First-principles data

β-lithium orthovanadate was studied in r²SCAN, where its ΔE(VB1–VB2) equals 0.00 eV.

Sc2RuIr in P4/mmm was studied in r²SCAN, where its e-ph resistivity at 300 K (I ∥ ab) equals 4.086 μΩ cm, its c-axis ρe-ph at 300 K equals 3.696 μΩ cm, its electron-phonon coupling constant λ equals 0.142 and its electron mean free path at 300 K equals 27.54 nm.

ZnVF5 in P21/c was studied in r²SCAN+U shifted to the HSE06 gap, where its direct absorption edge (α = 1 μm⁻¹) equals 3.67 eV, its calculated onset energy in excess of the band gap Eg equals 0.05 eV, its direct absorption edge (α = 10 μm⁻¹) equals 7.19 eV, its direct optical absorption coefficient α at λ = 589 nm equals 0.00 per μm and its ideal solar cell efficiency η (thickness L = 0.5 μm, direct absorption) equals 0.5 %.

Within r²SCAN, Sr6YGa(BO3)6 in R-3 (at 600 K) is found to have an a-axis κph within one 100 nm crystallite of 1.2 W/(m K), an intragrain lattice thermal conductivity along b for a grain size of 100 nm of 1.2 W/(m K) and a c-axis lattice thermal conductivity of a single 100 nm grain of 1.4 W/(m K).

Within HSE, the (100) face of ordered Hg0.5Zn0.5Te in P-4m2 (terminated by HgTe over ZnTe, from the bulk band edges) is found to have a CBM depth below vacuum of 4.43 eV.

Within r²SCAN+rVV10, CaAu2F12 in C2 is found to have a bulk modulus divided by modulus of rigidity of 2.57, a longitudinal sound velocity of 2.41 km/s, a transverse speed of sound of 1.22 km/s, a Debye velocity of 1.37 km/s, a Debye temp. of 169 K and a minimum lattice thermal conductivity κ_min of 0.46 W/(m K).

Ti2WRh9 in P4/mmm was studied in r²SCAN (remark: metallic, and in good metals electrons carry most of the heat), where its bulk modulus divided by modulus of rigidity equals 1.70, its longitudinal sound velocity equals 6.34 km/s, its transverse speed of sound equals 3.64 km/s, its Debye velocity equals 4.05 km/s, its Debye temp. equals 500 K and its minimum lattice thermal conductivity κ_min equals 1.3 W/(m K).

Within r²SCAN+rVV10 shifted to the HSE06 gap, C10H6Br4Cl2CoN2 in P-4b2 is found to have a long-wavelength refractive index of 1.83, an ε∞ of 3.37, an index of refraction n for 589 nm light of 1.87, an optical anisotropy Δn in the long-wavelength limit of 0.200, an optical anisotropy Δn (589 nm) of 0.214 and a νd of 36.

Within r²SCAN, Zr6PtSi2 in P-62m is found to have a main component Vzz of the EFG tensor at Si of 2.01 ×10²¹ V/m² and a quadrupole asymmetry parameter for silicon of 0.00.

Interstitial Co in Hf2CN in R-3m was studied in r²SCAN, where its single-atom cobalt binding energy in the host equals -5.64 eV, its V(host + one Co atom) − V(host) equals 14.7 Å^3 and its Δμ_tot of the cell upon incorporation of a single Co atom equals 0.00 μB.

Conduction electrons in K6MgO4 in P63mc was studied in HSE06 with spin–orbit coupling, where its Seebeck coefficient at 300 K and a carrier concentration of 1e+18 cm⁻³ equals -418 μV K⁻¹, its Seebeck coefficient at 300 K and a carrier concentration of 1e+19 cm⁻³ equals -226 μV K⁻¹, its Seebeck coefficient at 300 K and a carrier concentration of 1e+20 cm⁻³ equals -77 μV K⁻¹ and its Seebeck coefficient at 300 K and a carrier concentration of 1e+21 cm⁻³ equals -16 μV K⁻¹.

Within r²SCAN+rVV10, Cs4ZnH6 in Cm is found to have a main component Vzz of the EFG tensor at Zn of -1.26 ×10²¹ V/m², a quadrupole asymmetry parameter for zinc of 0.40, a modulus of the zinc nuclear quadrupole coupling e²Qq/h of 3.71 MHz and a highest Zn NQR frequency of 1.08 MHz.

Mg2PaPuO8 in Cmmm was studied in r²SCAN, where its main component Vzz of the EFG tensor at Mg equals -1.59 ×10²¹ V/m², its quadrupole asymmetry parameter for magnesium equals 0.86, its modulus of the magnesium nuclear quadrupole coupling e²Qq/h equals 7.64 MHz and its highest Mg NQR frequency equals 2.07 MHz.

Within r²SCAN, Ca3FeN3 in Cmcm is found to have a 3d orbital population per Fe atom (occupied states) of 6.2, a barycentre of the filled part of the Fe 3d band referenced to the valence band edge Ev of -3.33 eV, a 2p orbital population per N atom (occupied states) of 4.6 and a barycentre of the filled part of the N 2p band referenced to the valence band edge Ev of -2.87 eV.

A neutral Ge vacancy in Mo5Ge3C in P63/mcm (36-atom cell) was studied in DFT-LDA, where its average DOS within approximately ±0.4 eV of the Fermi level equals 0.784 states/eV per atom.

Within LAK, MgCdZnO3 in P2/m is found to have a calculated width of the largest electronic gap close to EF of 1.420 eV and a calculated energy separation between the highest filled and lowest empty states of 1.420 eV.